[PBEsol] In₃Cd₇O₂ [Cmmm, orthorhombic]: unit cell volume (Z = 2) = 505.4 Å³
[PBEsol] WMo2CrC4 [Cm]: unit cell volume = 311.3 Å³, number of atoms in the cell = 32
[PBEsol] RhScSe [F4̄3m, cubic]: cell volume V (12 atoms) = 216.4 Å³
[r²SCAN] Rh₂NpGe₂ [I4/mmm, tetragonal]: cell volume = 179.1 Å³, number of atoms in the cell = 10, volume per atom = 17.91 Å³
[SevenNet-0+D3(BJ) (machine-learned potential)] aphthitalite (NaK₃S₂O₈): unit cell volume = 204.6 Å³, number of atoms in the cell = 14, volume per atom = 14.61 Å³
[optB88-vdW] LuNi₂B₂C (lutetium nickel borocarbide) [I4/mmm, tetragonal]: cell volume = 127.3 Å³, number of formula units Z = 2
[r²SCAN+rVV10] Heusler Co2MnTi [Fm-3m] (remark: doubtful): unit cell volume = 198.0 Å³, number of formula units Z = 4
[PBE+D3] ZnCdMgTe₃ [P3m1, trigonal]: conventional cell volume (Z = 1) = 192.8 Å³
[LDA] GeSb₂Se₄ [I4̄m2, tetragonal]: unit cell volume (Z = 2) = 349.0 Å³
[r²SCAN] SnPdTm [P6̄2m, hexagonal]: cell volume = 188.7 Å³, number of formula units Z = 3
[r²SCAN] ZnIr₉V₂ [P4/mmm, tetragonal]: cell volume (Z = 1) = 167.0 Å³
[PET-OMat-S (machine-learned potential)] IrRbSe₂ [P3̄m1, trigonal]: cell volume V (Z = 1) = 100.3 Å³
[r²SCAN] Y₃CuSi₂Al₃ [P6̄2m, hexagonal]: unit cell volume = 172.5 Å³, number of atoms in the cell = 9, volume per atom = 19.17 Å³
[r²SCAN+U] Bi2CoFeO6 [Pmn21]: cell volume V (Z = 2) = 267.0 Å³
[PBEsol] Mn₂TaHf [P4/mmm, tetragonal]: unit-cell volume = 57.73 Å³, number of atoms in the cell = 4
[rVV10] TaHfSe [P4/nmm, tetragonal]: unit cell volume = 124.4 Å³, number of atoms in the cell = 6
[PBE] MoOS [F4̄3m, cubic]: volume of the unit cell = 168.9 Å³, number of formula units Z = 4, volume per atom = 14.07 Å³
[r²SCAN+rVV10] W3S7 [C2]: unit cell volume (Z = 16) = 3187 Å³, volume per atom = 19.92 Å³
[LDA] φ-In₂Ag: unit-cell volume = 251.6 Å³, number of atoms in the cell = 12
[r²SCAN+SOC] Ca₃La₂Ba [P4/mmm, tetragonal]: unit-cell volume = 267.1 Å³, number of formula units Z = 1
[PBE] AlScLu₂O₆ [P6̄m2, hexagonal]: unit cell volume = 125.2 Å³, number of atoms in the cell = 10, volume per atom = 12.52 Å³
[r²SCAN] NbTaTi₂ [Fm3̄m, cubic]: volume of the unit cell = 284.0 Å³, number of formula units Z = 4
[HSE06] YRuSi [P4/nmm]: unit cell volume (Z = 2) = 114.4 Å³, volume per atom = 19.07 Å³
[HSE06] AlGaAs₂ [P3m1, trigonal]: unit cell volume (12 atoms) = 275.3 Å³
[PBE] Cs2PdHgI3Cl3 [Fmm2]: unit cell volume (40 atoms) = 1572 Å³
[rev-vdW-DF2] ZrPtSe2Te2 [Cm]: unit-cell volume (Z = 2) = 306.2 Å³, volume per atom = 25.52 Å³
[r²SCAN] Ga₃CuY₃Si₂ [P6̄2m, hexagonal]: volume of the conventional unit cell = 171.5 Å³, number of formula units Z = 1, volume per atom = 19.06 Å³
[PET-OMat-S (machine-learned potential)] PdMnN₂ [I4̄2d, tetragonal]: volume of the unit cell (Z = 4) = 181.2 Å³
[r²SCAN] Sn₂Ag₆Sr [P4/mmm, tetragonal]: unit-cell volume = 198.6 Å³, number of formula units Z = 1
[rev-vdW-DF2] Bi3InS6 [R3m]: unit-cell volume (hexagonal axes) = 758.6 Å³, number of formula units Z = 3
[r²SCAN+D3(BJ)] GeC (germanium carbide) [P3m1, trigonal]: unit-cell volume = 330.3 Å³, number of formula units Z = 14, volume per atom = 11.80 Å³
[r²SCAN+rVV10] TcNa₃Cl₇ [Cm, monoclinic]: unit cell volume (22 atoms) = 599.5 Å³